Q: What does r2SCAN shifted to the HSE06 gap give for CsTb(CO3)2 [C2/c, No. 15]?
A: The refractive index at 589 nm (at 20° from c) is 1.63, the refractive index at 589 nm (along b) is 1.69 and the refractive index at 589 nm (at 41° from a) is 1.73.

Task: estimate the DFT-r2SCAN result for RhGeSbO6 [P-31c].
Answer: bulk modulus 215 GPa

Q: What does DFT-r2SCAN give for Ag3IrF6 [P21/c]?
A: The hole mass (at 5° from the normal to the ab plane) is 8.6 m_e, the hole mass (at 5° from a) is 16 m_e and the hole mass (along b) is 17 m_e.

Q: What does DFT-r2SCAN give for La2Pt3Ge [Fmmm]?
A: The electrons per atom (filled shells, Ge 4s) is 1.4, the band centre from the Fermi level (filled shells, Ge 4s) is -8.85 eV, the electrons per atom (filled shells, Ge 4p) is 2.8 and the band centre from the Fermi level (filled shells, Ge 4p) is -3.00 eV.